Computed values

With r²SCAN, we obtain for Sc$_6$Ge$_2$Se$_3$S in C2/m, monoclinic an Im ε$_{inter}$ at ħω = 3 eV of 8.6 and an Im ε$_{inter}$ at ħω = 5 eV of 7.9.
Calculations on CaMgPtIn in Amm2, orthorhombic with r²SCAN yield an Im ε$_{inter}$ at ħω = 0.5 eV of 110, an Im ε$_{inter}$ at ħω = 0.75 eV of 63, an Im ε$_{inter}$ at ħω = 1 eV of 31, an Im ε$_{inter}$ at ħω = 1.25 eV of 22, an Im ε$_{inter}$ at ħω = 1.5 eV of 15 and an Im ε$_{inter}$ at ħω = 2 eV of 11.
With r²SCAN, we obtain for Ce$_2$Ni$_2$In in P4/mbm, tetragonal an Im ε$_{inter}$ at ħω = 0.5 eV of 60, an Im ε$_{inter}$ at ħω = 0.75 eV of 49, an Im ε$_{inter}$ at ħω = 1 eV of 36, an Im ε$_{inter}$ at ħω = 1.25 eV of 33, an Im ε$_{inter}$ at ħω = 1.5 eV of 27 and an Im ε$_{inter}$ at ħω = 2 eV of 21.
With r²SCAN, we obtain for Ti$_2$Co$_3$ in I4/mmm, tetragonal an Im ε$_{inter}$ at ħω = 0.5 eV of 33, an Im ε$_{inter}$ at ħω = 0.75 eV of 31, an Im ε$_{inter}$ at ħω = 1 eV of 23, an Im ε$_{inter}$ at ħω = 1.25 eV of 20, an Im ε$_{inter}$ at ħω = 1.5 eV of 18 and an Im ε$_{inter}$ at ħω = 2 eV of 22.
With r²SCAN, we obtain for Hf$_3$Co$_2$Rh in P4/mmm, tetragonal an Im ε$_{inter}$ at ħω = 3 eV of 16 and an Im ε$_{inter}$ at ħω = 5 eV of 13.
With r²SCAN, we obtain for Ta10Ge7 in P-31m an Im ε$_{inter}$ at ħω = 0.5 eV of 75, an Im ε$_{inter}$ at ħω = 0.75 eV of 51, an Im ε$_{inter}$ at ħω = 1 eV of 40, an Im ε$_{inter}$ at ħω = 1.25 eV of 37, an Im ε$_{inter}$ at ħω = 1.5 eV of 35 and an Im ε$_{inter}$ at ħω = 2 eV of 22.
Calculations on MgAg$_4$Au in C2/m, monoclinic with r²SCAN yield an Im ε$_{inter}$ at ħω = 3 eV of 3.5 and an Im ε$_{inter}$ at ħω = 5 eV of 3.8.
With r²SCAN, we obtain for Zr$_4$RhIr$_2$ in R$\bar{3}$m, rhombohedral an Im ε$_{inter}$ at ħω = 3 eV of 13 and an Im ε$_{inter}$ at ħω = 5 eV of 14.
With r²SCAN, we obtain for Ce$_6$Mg$_{23}$Sn in Fm$\bar{3}$m, cubic an Im ε$_{inter}$ at ħω = 3 eV of 12 and an Im ε$_{inter}$ at ħω = 5 eV of 2.9.
Calculations on MgHf2Zn3 in P4/mmm with r²SCAN yield an Im ε$_{inter}$ at ħω = 0.5 eV of 59, an Im ε$_{inter}$ at ħω = 0.75 eV of 50, an Im ε$_{inter}$ at ħω = 1 eV of 30, an Im ε$_{inter}$ at ħω = 1.25 eV of 26, an Im ε$_{inter}$ at ħω = 1.5 eV of 22 and an Im ε$_{inter}$ at ħω = 2 eV of 17.
With r²SCAN, we obtain for CaLaZn$_4$ in Immm, orthorhombic an Im ε$_{inter}$ at ħω = 0.5 eV of 104, an Im ε$_{inter}$ at ħω = 0.75 eV of 74, an Im ε$_{inter}$ at ħω = 1 eV of 50, an Im ε$_{inter}$ at ħω = 1.25 eV of 27, an Im ε$_{inter}$ at ħω = 1.5 eV of 16 and an Im ε$_{inter}$ at ħω = 2 eV of 9.8.
With r²SCAN, we obtain for CaNbRu$_2$ in P4/mmm, tetragonal an Im ε$_{inter}$ at ħω = 0.5 eV of 33, an Im ε$_{inter}$ at ħω = 0.75 eV of 26, an Im ε$_{inter}$ at ħω = 1 eV of 24, an Im ε$_{inter}$ at ħω = 1.25 eV of 26, an Im ε$_{inter}$ at ħω = 1.5 eV of 22 and an Im ε$_{inter}$ at ħω = 2 eV of 23.